DFT results

formula & symmetry & functional & result \\
\hline
MnCu₁₄Sn & P4/mmm & PBEsol & cell volume V 193.7 Å³; number of atoms in the cell 16 \\
BaGe₃TeSe₃ & Cm & PBEsol & cell volume V (Z = 4) 850.5 Å³ \\
RhF₄ & Fdd2 & r²SCAN & cell volume V (40 atoms) 502.8 Å³; volume per atom 12.57 Å³ \\
CsCl-type OsAl & - & PBEsol & cell volume V 26.86 Å³; number of formula units Z 1 \\
Hf₃B₅C & P6̄2m & r²SCAN & cell volume V (Z = 1) 87.03 Å³ \\
VNb5N6 & P-6m2 & PBE & cell volume V (Z = 1) 124.7 Å³ \\
LaIr₂AsSi & I4mm & PBEsol & cell volume V (Z = 2) 175.9 Å³ \\
RbAsF₆ & R3̄ & PBEsol & cell volume V (hexagonal axes) 369.8 Å³; number of formula units Z 3 \\
KAlSTe & I212121 & PBEsol & cell volume V 483.7 Å³; number of atoms in the cell 16 \\
K2CaCdBi2 & P-4m2 & r²SCAN & cell volume V (Z = 1) 218.9 Å³ \\
TlZnF₆ & R3̄ & r²SCAN & cell volume V (hexagonal axes, 24 atoms) 330.0 Å³; volume per atom 13.75 Å³ \\
Co8Sb3As & P4mm & SevenNet-l3i5 (machine-learned potential) & cell volume V 166.8 Å³; number of formula units Z 1 \\
wurtzite HgS & P63mc & HSE06 & cell volume V (Z = 2) 103.9 Å³; volume per atom 25.97 Å³ \\
PbZnSSe & R3m & PBEsol & cell volume V (hexagonal axes) 262.0 Å³; number of atoms in the cell 12 \\
TiTaFe₄Sn₂ & P4/mmm & r²SCAN & cell volume V 116.3 Å³; number of atoms in the cell 8 \\
Mo₂CSi & P6₃/mmc & PBEsol & cell volume V (Z = 2) 100.7 Å³ \\
CdP₂ & I4₁22 & PBEsol & cell volume V 260.5 Å³; number of formula units Z 4; volume per atom 21.71 Å³ \\
Hf₂ZrTiN₄ & P2/m & PET-OMat-S (machine-learned potential) & cell volume V 90.84 Å³; number of formula units Z 1 \\
Zr₃Ti₃MnCo₂Pd₃ & Cmm2 & r²SCAN & cell volume V 373.3 Å³; number of formula units Z 2 \\
Ni5Cu6 & C2/m & r²SCAN & cell volume V (Z = 2) 240.7 Å³; volume per atom 10.94 Å³ \\
rocksalt LaS & - & PET-OMAD-S (machine-learned potential) & cell volume V 197.6 Å³; number of formula units Z 4 \\
BeZnSi₂P₄ & Ama2 & r²SCAN & cell volume V (Z = 4) 571.5 Å³ \\
Ba₄As₂O & I4mm & PBEsol & cell volume V (Z = 2) 444.7 Å³ \\
Pd5Au7 & C2/m & r²SCAN & cell volume V (Z = 2) 397.4 Å³; volume per atom 16.56 Å³ \\